First-principles data

We ran DFT-r2SCAN on SrVO2N (space group P4mm) and found that its total magnetization per formula unit is 0.00 μB. We ran DFT (LDA) on Nb2O8TiV (space group Cm) (remark: another spin order may be lower) and found that its total magnetization per formula unit is 2.26 μB. We ran DFT-PBEsol on Ba2MgMoN4 (space group P3121) and found that its total magnetization per formula unit is 0.00 μB. We ran r2SCAN+rVV10 on CuWO3(NO3) (space group P-62m) and found that its total magnetization per formula unit is 0.00 μB. We ran DFT (LDA) on O6RuSr2Zr (space group I4/m) (remark: another spin order may be lower) and found that its total magnetization per formula unit is 1.99 μB. When CoIr5 (space group P4/mmm) is calculated with DFT-HSE06 (remark: another spin order may be lower), the total magnetization per formula unit is 2.44 μB. When PtV (space group Pmma) is calculated with DFT-r2SCAN, the total magnetization per formula unit is 0.00 μB. We ran DFT-r2SCAN on Fe5Ga7La (space group Imm2) and found that its total magnetization per formula unit is 12.22 μB. We ran DFT-PBE on CsCu3O4 (space group Cmmm) and found that its total magnetization per formula unit is 0.00 μB. When AlTiO3 (space group C2) is calculated with r2SCAN+U (remark: the magnetic order is undecided), the total magnetization per formula unit is 1.0 μB. When GeMn3 (space group Fm-3m) is calculated with r2SCAN+rVV10 (remark: doubtful: the cells may be in different spin or electronic states, so their differences needn't come from the stated change; another spin order may be lower), the total magnetization per formula unit is 10.18 μB. We ran DFT-r2SCAN on Er7Po2Si2 (space group Imm2) (remark: 4f moments left out) and found that its total magnetization per formula unit is 1.84 μB. We ran DFT-HSE06 on HfVW2O10 (space group Cm) (remark: another spin order may be lower) and found that its total magnetization per formula unit is 0.99 μB. We ran optB86b-vdW on germanium(IV) sulfide (space group P42/nmc) and found that its total magnetization per formula unit is 0.00 μB. When AgCeO (space group P4/nmm) is calculated with DFT-HSE06 (remark: another spin order may be lower), the total magnetization per formula unit is 0.97 μB. When CdH2Sc2 (space group I4/mmm) is calculated with DFT-r2SCAN, the total magnetization per formula unit is 0.00 μB.